Calculated properties

Compound & Symmetry & Functional & Result \\
\hline
C8H32N4O16P4 & P-1 & r2SCAN+rVV10 & energy above the convex hull 93 meV/atom; cohesive energy of the solid 4.28 eV atom⁻¹; density 1.73 g/cm3 \\
Bi₇Nb₃O₁₈ & P1, triclinic & r2SCAN & energy above the convex hull 1 meV/atom; cohesive energy of the solid 5.03 eV atom⁻¹; density 8.20 g/cm3; ΔH_f (incl. SOC) -1.827 eV atom⁻¹ \\
Ba₇Sc₆Al₂O₁₉ & P6₃/mmc, hexagonal & r2SCAN & energy above the convex hull 0.0 meV/atom; cohesive energy of the solid 6.37 eV atom⁻¹; density 5.13 g/cm3 \\
hexagonal RbZnF₃ & - & r2SCAN & energy above the convex hull 0.0 meV/atom; cohesive energy of the solid 3.78 eV atom⁻¹; density 4.79 g/cm3 \\